Ag2 Ba5 Zn1 (I4/mcm)
functional: r2SCAN
E_f: -0.16 eV/atom

Pd6 Sn1 Y2 (P-3m1)
functional: r2SCAN
E_f: -0.78 eV/atom

Pd0.75Ir0.25F4 (Fdd2), disordered solid solution
functional: r2SCAN
E_f: -1.43 eV/atom

HfMoO4 (C2/m)
functional: r²SCAN+U
E_f: -2.92 eV/atom

Ir2 Si2 Sr1 (Fddd)
functional: r2SCAN
E_f: -0.96 eV/atom

C18H12Br2MnN6 (P-1)
functional: r²SCAN+rVV10
E_f: -0.06 eV/atom

Fe1 Rh5 (P4/mmm)
functional: HSE06
remark: doubtful: it includes the strain energy of another functional's geometry
E_f: -0.10 eV/atom

Al1 Hf1 Mg14 (Amm2)
functional: r2SCAN
E_f: 0.03 eV/atom

Zr2AuCu (Pmm2)
functional: r²SCAN+rVV10
remark: doubtful: it includes the strain energy of another functional's geometry
E_f: -0.31 eV/atom

Ga1 Ru2 W1 (Fm-3m)
functional: revTPSS
E_f: -0.16 eV/atom

SnZr3CGe3 (P3m1)
functional: WC
remark: doubtful: it includes the strain energy of another functional's geometry
E_f: 0.20 eV/atom

Au1 Cl4 P1 (P2_1/c)
functional: r²SCAN+rVV10
E_f: -0.77 eV/atom

RbCaCrO4 (P21/m)
functional: r²SCAN+U
E_f: -2.39 eV/atom

Co1 Mo2 (I4/mcm)
functional: r2SCAN
E_f: 0.12 eV/atom

Mg1 O10 P2 Sb2 (P1)
functional: r2SCAN
E_f: -2.06 eV/atom

pyrochlore lanthanum hafnium oxide
functional: r²SCAN+rVV10
E_f: -3.90 eV/atom

Pt1 Sb1 Te1 (Pmn2_1)
functional: vdW-DF-cx
E_f: -0.27 eV/atom

ZrTaN2 (Pmma)
functional: LAK
remark: doubtful: it includes the strain energy of another functional's geometry
E_f: -1.39 eV/atom

Ta2VSiC4 (P3m1)
functional: RPA@r²SCAN
E_f: 0.07 eV/atom

Mo2 Ta3 (R-3m)
functional: r2SCAN
E_f: -0.18 eV/atom

Pt2 Sb3 Sr3 (Cmcm)
functional: r²SCAN+rVV10
E_f: -1.06 eV/atom

Rb1 S1 Tl1 (R3m)
functional: AM05
remark: doubtful: it includes the strain energy of another functional's geometry
E_f: -0.65 eV/atom

Al1 Pd4 Sc3 (I4/mmm)
functional: r2SCAN
E_f: -0.91 eV/atom

Ni5 Sb1 Sc12 (Immm)
functional: r2SCAN
E_f: -0.44 eV/atom

F6 Nb1 V1 (Fm-3m)
functional: MS0
remark: not the ground state
E_f: -2.98 eV/atom

Cd2 S3 Se1 Zn2 (P1)
functional: PET-OMAD-S+D3(BJ) (machine-learned potential)
E_f: -0.63 eV/atom

InBO3 (R32)
functional: r2SCAN
E_f: -2.20 eV/atom

KAg2AsCl6 (R3)
functional: r²SCAN+rVV10
E_f: -1.03 eV/atom

MnPd5Si (P4/mmm)
functional: r2SCAN
E_f: -0.54 eV/atom

Ni1 Pt2 Zn1 (Cmmm)
functional: PET-OMat-S (machine-learned potential)
E_f: -0.33 eV/atom

Sr3 Zn1 (P4/mmm)
functional: r²SCAN+rVV10
E_f: -0.08 eV/atom

Ga3 Hf1 Ir3 Mg3 Ti2 (Imm2)
functional: TM
E_f: -0.57 eV/atom